With r2SCAN meta-GGA, we obtain for tetragonal Ni9ZnSb2 (P4/mmm) (remark: metallic, and in good metals electrons carry most of the heat) a B/G of 2.21, a longitudinal sound velocity of 5.59 km s⁻¹, a transverse speed of sound of 2.97 km s⁻¹, an average sound velocity of 3.32 km s⁻¹, a Debye temperature of 432 K and a κ_min of 1.2 W/m-K.

Calculations on the (100) surface of K2PO3F (Pnma) (ending in K over F) with r2SCAN meta-GGA yield a displacement of surface potassium atoms away from the middle of the slab of -0.17 Å.

With r2SCAN meta-GGA, we obtain for tetragonal SrMgGaGe2 (I-4m2) a CIELAB lightness L* of 78, a colour parameter a* of -2, a CIELAB b* (+ yellow, − blue) of -3 and a C* value in CIELAB color space of 3.

With r2SCAN+rVV10, we obtain for orthorhombic Cs2Au2GeS4 (Fddd) an average volume of cesium atoms by Bader partitioning of 36.4 Å^3, an average volume of gold atoms by Bader partitioning of 28.1 Å^3, an average volume of germanium atoms by Bader partitioning of 12.7 Å^3 and an average volume of sulfur atoms by Bader partitioning of 29.0 Å^3.

Calculations on orthorhombic V3FeRu2 (Cmmm) with r2SCAN meta-GGA yield a formation energy from the elements of -0.24 eV per atom.

Calculations on monoclinic TaNi2Se3 (P2_1/m) with r2SCAN+rVV10 yield an energy per unit area required to peel a layer from the bulk of 22.8 meV/Å² and an exfoliation energy excluding the vdW contribution of 4.92 meV/Å².

With r2SCAN+U, we obtain for Sr8Fe2Ru2O13 (C2/m) a single-axis rms displacement u_rms (Sr, 298 K) of 0.079 Å, a single-axis rms displacement u_rms (Fe, 298 K) of 0.066 Å, a single-axis rms displacement u_rms (Ru, 298 K) of 0.065 Å and a single-axis rms displacement u_rms (O, 298 K) of 0.089 Å.

Calculations on monoclinic Ba2Bi2O5 (P2_1/c) with r2SCAN meta-GGA yield a cell volume per atom of 18.9 Å³ per atom.